DFT results

r2SCAN gives Au3Cs3P2 (R-3m) a lowest optical phonon at the zone centre (negative if imaginary) of 34.00 cm⁻¹. r2SCAN predicts that Ga2Cu3Ni (P-3m1) has a lowest optical phonon at the zone centre (negative if imaginary) of 57.55 cm⁻¹. rVV10 predicts that ZrPtS3Te (P3m1) (-0.5% biaxial strain in the (0001) plane) has a lowest optical phonon at the zone centre (negative if imaginary) of 28.11 cm⁻¹. rVV10 predicts that GaIn3Se3S (Cm) has a lowest optical phonon at the zone centre (negative if imaginary) of 41.48 cm⁻¹. PBEsol predicts that A-lanthanum sesquioxide (sheared by +3.6% between the [1-100] and [0001] axes) has a lowest optical phonon at the zone centre (negative if imaginary) of 103.7 cm⁻¹, a mean lattice thermal conductivity at 300 K of 3.633 W/(m K), a lattice thermal conductivity across the c axis at 300 K of 3.685 W/(m K), a lattice thermal conductivity along the c axis at 300 K of 3.528 W/(m K) and a mean lattice thermal conductivity at 300 K with a single isotope of each element of 3.634 W/(m K). PBEsol gives Al4InP5 (Imm2) (sheared by +6.75% between the [100] and [001] axes) a lowest optical phonon at the zone centre (negative if imaginary) of 71.16 cm⁻¹. PBEsol predicts that Cd4HgSe5 (I-4) has a lowest optical phonon at the zone centre (negative if imaginary) of 34.56 cm⁻¹. r2SCAN gives AlInP2 (P3m1) ((0001) plane strained biaxially by -1.5%) a lowest optical phonon at the zone centre (negative if imaginary) of 79.80 cm⁻¹, a mean lattice thermal conductivity at 300 K of 46.05 W/(m K), a lattice thermal conductivity across the c axis at 300 K of 51.99 W/(m K), a lattice thermal conductivity along the c axis at 300 K of 34.16 W/(m K) and a mean lattice thermal conductivity at 300 K with a single isotope of each element of 46.23 W/(m K). HSE06 predicts that Ga2ZnCuLa (I-4m2) has a lowest optical phonon at the zone centre (negative if imaginary) of 58.17 cm⁻¹. PBEsol gives TaNb7 (P4/mmm) a lowest optical phonon at the zone centre (negative if imaginary) of 99.35 cm⁻¹. PET-OMat-S (machine-learned potential) predicts that Al2Co3V (P4/mmm) (under uniaxial strain of +2.4% in the [001] direction, other dimensions fixed) has a lowest optical phonon at the zone centre (negative if imaginary) of 142.4 cm⁻¹. GFN1-xTB (tight binding) gives Ga6P3As2Sb (P3m1) a lowest optical phonon at the zone centre (negative if imaginary) of 26.80 cm⁻¹. HSE06 predicts that ZnCuBa2 (R3m) (under 4.5 GPa) has a lowest optical phonon at the zone centre (negative if imaginary) of 64.35 cm⁻¹. LDA predicts that Ni2TaSi2 (I4/mmm) has a lowest optical phonon at the zone centre (negative if imaginary) of 137.9 cm⁻¹. HSE06 gives MnFePtGa (F-43m) (remark: doubtful) a lowest optical phonon at the zone centre (negative if imaginary) of -157.7 cm⁻¹. PET-MAD-S 1.6 (machine-learned potential) gives ε-titanium(II) oxide ((10-10) plane strained biaxially by -1.6%) a lowest optical phonon at the zone centre (negative if imaginary) of 278.2 cm⁻¹.